DFT results

Compound  Symmetry  System  Functional  E_bind (single N interstitial) [eV]  ΔV_rel(N_i) [Å³]  Change in total magnetic moment of the cell on adding one N atom [Bohr magnetons]
ordered ZnTe0.5Se0.5  R3m, #160  nitrogen in an interstitial position  r2SCAN+rVV10  -3.12  11.4  1
α-Sr2V2O7  P-1, #2  nitrogen in an interstitial position  r2SCAN  -3.01  9.6  1